Calculated properties

C2H7ClN4O4Se (#2) was studied in rVV10, where its cell volume (38 atoms) equals 413.5 Å³.
Within TM, PbGe3O8 (#3) (remark: doubtful: the cell isn't fully relaxed) is found to have a cell volume (Z = 1) of 124.6 Å³.
Within r2SCAN, Sc4In2O9 (#165) is found to have a cell volume (Z = 2) of 361.2 Å³.
Within PBEsol, LaGa2 (#191) is found to have a cell volume of 69.16 Å³, a number of atoms in the cell of 3 and a volume per atom of 23.05 Å³.
Ti(HPO3)2 (#164) was studied in r2SCAN+rVV10, where its cell volume equals 124.5 Å³ and its number of formula units Z equals 1.
Na4Y3NpS8 (#166) was studied in r2SCAN, where its cell volume (hexagonal axes) equals 1105 Å³ and its number of atoms in the cell equals 48.
La3InGe (#42) was studied in r2SCAN, where its cell volume equals 4992 Å³ and its number of formula units Z equals 32.
Within r2SCAN, VMo2W3 (P4/mmm) is found to have a cell volume (6 atoms) of 92.04 Å³.
MoCo2Zn2 (#65) was studied in r2SCAN, where its cell volume (10 atoms) equals 133.5 Å³ and its volume per atom equals 13.35 Å³.
Within r2SCAN, Li5PaSe5 (#12) is found to have a cell volume (Z = 2) of 515.7 Å³.
TiAg3 (#59) was studied in EAM (force field), where its cell volume (8 atoms) equals 139.0 Å³ and its volume per atom equals 17.37 Å³.
hcp Al (#194) was studied in PBEsol, where its cell volume (2 atoms) equals 32.64 Å³.
Within r2SCAN+D4, Hf2Zr2C3Cl2 (#166) is found to have a cell volume (hexagonal axes, Z = 3) of 424.4 Å³.
Within PBEsol, ZrPd2O6 (P-31m) is found to have a cell volume (9 atoms) of 100.6 Å³.
Within PET-OMAD-S (machine-learned potential), ZnS (P42/mnm) is found to have a cell volume (8 atoms) of 161.7 Å³.
Sn3MgSSe3 (R3m) was studied in r2SCAN, where its cell volume (hexagonal axes) equals 607.7 Å³, its number of formula units Z equals 3 and its volume per atom equals 25.32 Å³.
SnSiGe2 (#25) was studied in PBEsol, where its cell volume equals 99.29 Å³, its number of formula units Z equals 1 and its volume per atom equals 24.82 Å³.
CoRuZrSi2 (#22) was studied in PET-OMat-S (machine-learned potential), where its cell volume equals 881.1 Å³ and its number of atoms in the cell equals 60.
Cd2SnO4 (Pbam) was studied in AM05, where its cell volume (Z = 2) equals 177.5 Å³.
Within PBEsol+SOC, α-Mg3Bi2 (#164) is found to have a cell volume (5 atoms) of 138.7 Å³.
CaNi2CuGa4 (R-3m) was studied in r2SCAN, where its cell volume (hexagonal axes, 24 atoms) equals 383.8 Å³ and its volume per atom equals 15.99 Å³.
Within TM, ordered YSc0.5In0.5N2 (#65) is found to have a cell volume (16 atoms) of 214.6 Å³ and a volume per atom of 13.41 Å³.
Within r2SCAN+rVV10, Sc3ZrRu2CuCd (#12) is found to have a cell volume of 568.6 Å³, a number of atoms in the cell of 32 and a volume per atom of 17.77 Å³.
La7Te8 (#212) was studied in r2SCAN+rVV10, where its cell volume equals 2134 Å³, its number of atoms in the cell equals 60 and its volume per atom equals 35.57 Å³.
Within HSE06, La3Ga6SiGe5 (#146) is found to have a cell volume (hexagonal axes) of 1020 Å³ and a number of formula units Z of 3.
La4CuGa3 (#123) was studied in r2SCAN, where its cell volume (Z = 1) equals 209.6 Å³ and its volume per atom equals 26.20 Å³.
Ac2HgIn (#51) was studied in r2SCAN, where its cell volume (8 atoms) equals 271.0 Å³.
Within r2SCAN, La2LuSi2 (#127) is found to have a cell volume (10 atoms) of 263.3 Å³.
Within r2SCAN, GaAl2Sb3 (Cmc21) is found to have a cell volume (Z = 4) of 702.2 Å³ and a volume per atom of 29.26 Å³.
cubic RuO4 was studied in rev-vdW-DF2, where its cell volume equals 611.3 Å³, its number of atoms in the cell equals 40 and its volume per atom equals 15.28 Å³.
Within PBE, Tb3MnNi3 (#11) is found to have a cell volume of 266.7 Å³ and a number of formula units Z of 2.
pre-perovskite PbTiO3 was studied in PET-OMat-S (machine-learned potential), where its cell volume (Z = 8) equals 614.2 Å³ and its volume per atom equals 15.36 Å³.